Computed values

* Zn3As2O6 in Pbam, point defect Al_Zn: the study of a defect in HSE06 (on r2SCAN's structures) donor ionisation energy E_C − E_D calculated with HSE06 0.77 eV, defect acceptor ionization energy E_A − E_V calculated with HSE06 4.04 eV, min(E_T − E_V, E_C − E_T) for the deepest defect level in HSE06 0.77 eV